{"formula": "andradite (Ca3Fe2O12Si3)", "xc": "HSEsol", "unit cell volume [Å³]": 1715, "number of formula units Z": 8}
{"formula": "Y3FeZn2", "sg": "P4/mmm", "xc": "DFT-HSE06", "remark": "doubtful: the cell isn't fully relaxed", "cell volume V [Å³]": 138.6, "number of formula units Z": 1}
{"formula": "RbSe6Te2", "sg": "R-3m, no. 166", "xc": "DFT-r2SCAN", "unit cell volume (hexagonal axes) [Å³]": 1903, "number of atoms in the cell": 54}
{"formula": "zirconium molybdenum vanadium nitride (ZrMo4VN6)", "sg": "R3, no. 146", "xc": "DFT-r2SCAN", "unit-cell volume (hexagonal axes) [Å³]": 362.6, "number of formula units Z": 3, "volume per atom [Å³]": 10.07}
{"formula": "indium gallium nitride (InGa2N3)", "sg": "P63mc, no. 186", "xc": "PET-OMat-S (machine-learned potential)", "unit-cell volume (12 atoms) [Å³]": 158.0}
{"formula": "AuCN", "sg": "R3m, no. 160", "xc": "rVV10", "volume of the conventional unit cell (hexagonal axes, 9 atoms) [Å³]": 169.0}
{"formula": "tantalum nitride (Ta3N)", "sg": "R-3c, no. 167", "xc": "DFT-r2SCAN", "volume of the conventional unit cell (hexagonal axes, Z = 6) [Å³]": 352.3, "volume per atom [Å³]": 14.68}
{"formula": "GeSiTiZr", "sg": "Pm, no. 6", "xc": "DFT-r2SCAN", "cell volume V [Å³]": 134.5, "number of atoms in the cell": 8}
{"formula": "indium aluminum phosphide (In3AlP4)", "sg": "P-43m, no. 215", "xc": "DFT-r2SCAN", "volume of the conventional unit cell (8 atoms) [Å³]": 194.2, "volume per atom [Å³]": 24.27}
{"formula": "HfTi8C", "sg": "Cmmm", "xc": "DFT-r2SCAN", "conventional cell volume [Å³]": 332.0, "number of atoms in the cell": 20}
{"formula": "BLiS2", "sg": "I-42d, no. 122", "xc": "DFT-r2SCAN", "volume of the unit cell (Z = 4) [Å³]": 236.2}
{"formula": "manganese cobalt phosphide (MnCoP2)", "sg": "Pmn21, no. 31", "xc": "DFT-r2SCAN", "volume of the unit cell [Å³]": 93.28, "number of formula units Z": 2, "volume per atom [Å³]": 11.66}